Formula  Space group  Method  Remark  Result
Ac2SiCl2  P-3m1, trigonal  r2SCAN+rVV10  -  ΔE_hull 0.0 meV per atom; cohesive energy 4.93 eV per atom; crystallographic density Dx 5.86 g/cm³; ΔEf with SOC -1.902 eV per atom
CsPu3F10  C2/m, monoclinic  r2SCAN+U  -  ΔE_hull 32 meV per atom; crystallographic density Dx 7.68 g/cm³
five-layer Aurivillius Ca2Bi4Ti5O18  -  r²SCAN  -  ΔE_hull 3 meV per atom; cohesive energy 5.72 eV per atom; crystallographic density Dx 6.68 g/cm³; ΔEf with SOC -2.622 eV per atom
Tl3LaNd2Te6  C2/m, monoclinic  r2SCAN+rVV10  4f levels left out  ΔE_hull 0.0 meV per atom; crystallographic density Dx 6.88 g/cm³; ΔEf with SOC -1.239 eV per atom
Rb2WF7  C2/c  r2SCAN+U  -  ΔE_hull 18 meV per atom; crystallographic density Dx 4.77 g/cm³
NdPaO4  R-3m, rhombohedral  r²SCAN  4f levels left out  ΔE_hull 0.0 meV per atom; crystallographic density Dx 8.83 g/cm³
Rb2KSn2Cl7  C2/m  r2SCAN+rVV10  -  ΔE_hull 76 meV per atom; cohesive energy 3.27 eV per atom; crystallographic density Dx 2.84 g/cm³; ΔEf with SOC -1.709 eV per atom
K2RhF8  C2/m  r²SCAN  -  ΔE_hull 31 meV per atom; cohesive energy 3.32 eV per atom; crystallographic density Dx 2.83 g/cm³
Cs3SbAt  C2/m, monoclinic  r2SCAN+rVV10  -  ΔE_hull 34 meV per atom; crystallographic density Dx 4.45 g/cm³; ΔEf with SOC -0.939 eV per atom
TlSrCl3  Cmcm, orthorhombic  r2SCAN+rVV10  -  ΔE_hull 44 meV per atom; cohesive energy 3.86 eV per atom; crystallographic density Dx 4.38 g/cm³; ΔEf with SOC -2.171 eV per atom
TlIn2UCl8  P2/m, monoclinic  r2SCAN+rVV10  -  ΔE_hull 149 meV per atom; cohesive energy 3.52 eV per atom; crystallographic density Dx 4.16 g/cm³; ΔEf with SOC -1.500 eV per atom
elpasolite K2NaInF6  -  r²SCAN  -  ΔE_hull 10 meV per atom; cohesive energy 4.04 eV per atom; crystallographic density Dx 3.52 g/cm³